Calculations on MgMo3S4 (P-1) with r2SCAN yield an elastic constant (C44) of 38.5 GPa, an elastic constant (C55) of 58.9 GPa, an elastic constant (C66) of 35.8 GPa, an elastic constant (C14) of -3.0 GPa, an elastic constant (C15) of 11.1 GPa and an elastic constant (C16) of 6.3 GPa. Calculations on Ge1 La3 Li1 S7 (P6_3, hexagonal) with r2SCAN yield a bulk over shear modulus of 1.90, a longitudinal sound speed of 4.98 km/s, a transverse sound speed of 2.77 km/s, a mean sound speed of 3.09 km/s, a Debye temperature of 324 K and a minimum lattice thermal conductivity of 0.73 W/(m K). Calculations on Rb6OSI2 (Fm-3m) with HSE06 yield a calculated band gap of 2.0 eV. With DD-RSH-CAM, we obtain for Nb on Mo's site in scheelite-type SrMoO4 (I41/a) (remark: further charges may be stable) a transition level above valence band (+1/0) of 2.64 eV, a transition level below conduction band (+1/0) of 4.38 eV, a transition level above valence band (0/-1) of 2.75 eV and a transition level below conduction band (0/-1) of 4.27 eV. With r2SCAN, we obtain for Cr4 Ge5 Hf2 (Ibam, orthorhombic) a states at Fermi level with spin-orbit coupling of 0.56 per eV per atom. Calculations on electron carriers in In2 Sb4 Sn1 Zn1 (I-42m, tetragonal) with r²SCAN+SOC (remark: The undoped crystal's own electrons and holes change the coefficient by 10 μV/K or more up to 10¹⁹ per cm³ at 600 K and up to 10¹⁹ at 900 K, and the second set's often at heavier doping and lower temperature too. Those values hang on the gap, and on giving electrons and holes the same relaxation time. r2SCAN usually makes a gap too narrow. HSE06 gives these bands a gap of 0.22 eV) yield a highest power factor over relaxation time (with a coefficient of at least 100 microvolt per K, 300 K) of 3.4 ×10¹⁰ W/(m K² s) and a highest power factor over relaxation time (with a coefficient of at least 100 microvolt per K, 600 K) of 17 ×10¹⁰ W/(m K² s). Calculations on Mo10 Ta1 (C2/m, monoclinic) with r2SCAN yield a states at the Fermi level per eV per atom of its element (Ta 5d) of 0.33 and a states at the Fermi level per eV per atom of its element (Mo 4d) of 0.41. Calculations on Cl5 Gd4 N1 (C2/m, monoclinic) with r2SCAN yield an energy of formation of -2.1 eV/atom. With HSE06+D3(BJ), we obtain for a sheet of ThBrCl (P21/m) (2 layers) a work function of 4.7 eV. Calculations on P21/c Ba2TiO4(001) on Pnnm Bi2O2S(110) with r²SCAN+rVV10 yield a work of separation of 0.747 J/m², a shortest distance across of 2.31 Å and an interface dipole of -1.08 eV. With r²SCAN+SOC, we obtain for LuHCl (R-3m) (remark: The undoped crystal's own electrons and holes change the coefficient by 10 μV/K or more up to 10²⁰ per cm³ at 300 K, up to 10²⁰ at 600 K and up to 10²⁰ at 900 K, and the second set's often at heavier doping and lower temperature too. Those values, of which some even have their sign reversed, hang on the overlap, and on giving electrons and holes the same relaxation time. r2SCAN can close a real gap. HSE06 gives these bands no gap) a undoped carriers of each sign (300 K) of 5.6e+20 per cm³, a undoped carriers of each sign (600 K) of 5.8e+20 per cm³ and a undoped carriers of each sign (900 K) of 6.2e+20 per cm³. Calculations on Ca2NH (R-3m) with r2SCAN yield a net moment of 0.0 μB/atom. With PBEsol, we obtain for hcp Ag (P63/mmc) (+4.5% shear strain between [0001] and [11-20]) a density of states within about 0.2 eV of the Fermi level of 0.282 states/eV per atom, a mean Fermi velocity of 13.13 10⁵ m/s, an energy relative to the unstrained cell of 2.503 meV/atom and a shear stress of 1.200 GPa. With PBEsol, we obtain for Nb5VMo2 (C2) a mean distance from V to its 8 nearest neighbours of 2.764 Å and a mean distance from Nb to its 8 nearest neighbours of 2.787 Å. Calculations on Ca2RhGa6 (C2/m) with r2SCAN yield an elastic constant (C46) of 14.0 GPa. Calculations on La1 Mg1 O6 Sr1 Ta1 (Pc, monoclinic) with r2SCAN (remark: signs depend on the cell's orientation) yield an electrons' part of the Pockels coefficient (r42) of -0.61 pm/V, an electrons' part of the Pockels coefficient (r23) of -0.60 pm/V, an electrons' part of the Pockels coefficient (r13) of 0.48 pm/V, an electrons' part of the Pockels coefficient (r51) of 0.50 pm/V, an electrons' part of the Pockels coefficient (r11) of -0.35 pm/V and an electrons' part of the Pockels coefficient (r31) of 0.24 pm/V.